First-principles data

DFT (r2SCAN) predicts that UCo6Ge6 in P6/mmm has a states at the Fermi level per eV per atom of its element (U 6d) of 0.40, a states at the Fermi level per eV per atom of its element (U 5f) of 0.58, a states at the Fermi level per eV per atom of its element (Co 3d) of 0.53, a states at the Fermi level per eV per atom of its element (Ge 4s) of 0.023 and a states at the Fermi level per eV per atom of its element (Ge 4p) of 0.15.
DFT (PBEsol) predicts that MgScSe2 in R-3m, #166 has an elastic Debye temperature of 372.6 K.
DFT (PBEsol) gives Sr2RuGa in R3m, #160 (-0.75% biaxial strain in the (0001) plane) a lowest optical phonon at the zone centre (negative if imaginary) of 73.66 cm⁻¹.
DFT (r2SCAN) gives Mg3Au4Al4 in Immm, #71 an interband ε2 (3 eV) of 9.0 and an interband ε2 (5 eV) of 3.7.
mBEEF gives Ni2AuSn2 in P3m1, #156 (at 12 GPa) a density of states within about 0.2 eV of the Fermi level of 0.349 states/eV per atom.
r2SCAN+rVV10 predicts that Cs2AgHCl6 in P42/mnm has an energy above hull of 32 meV/atom, a cohesive energy of 2.81 eV/atom and a density of 3.52 g/cm³.
DFT (r2SCAN) gives AgZn2BO4 in I-42m, #121 (remark: signs depend on the cell's orientation) an electrons' part of the Pockels coefficient (r63) of -1.38 pm/V and an electrons' part of the Pockels coefficient (r41) of -1.45 pm/V.
DFT (r2SCAN) gives Co6NiRh in P-6m2, #187 a magnetisation of 1.61 T and a spin polarisation at Fermi level of -68 %.
r2SCAN+rVV10 gives Cs4USe4 in I-42m, #121 an electron density of states mass of 16 m_e, an effective density of conduction states at 300 K of 1.5e+21 per cm³, a distance to the next conduction band of its spin of 0.13 eV, a distance to the conduction bottom of the other spin of 0.92 eV, a hole mass of 50 m_e and a hole density of states mass of 16 m_e.
r2SCAN+U gives MgNiCo3O8 in R-3m a bulk modulus of 111 GPa.
r2SCAN with HSE06 band edges gives a native germanium interstitial (Ge_i) in TiGeO4 in P2_1/c, #14 (in the growth that favours it most) (remark: further charges may be stable) a formation energy with Fermi level at valence band top (charge +4) of -7.69 eV and a formation energy with Fermi level at valence band top (charge +3) of -4.75 eV.
DFT (r2SCAN) predicts that HfTa5B4 in P4/m, #83 has a plasma frequency of 4.91 eV, a rms Fermi velocity of 5.99 ×10⁵ m/s, a resistivity times mean free path of 12.6 ×10⁻¹⁶ Ω m², a lowest plasma frequency of 4.45 eV, a highest plasma frequency of 5.72 eV and a resistivity times mean free path along best axis of 9.32 ×10⁻¹⁶ Ω m².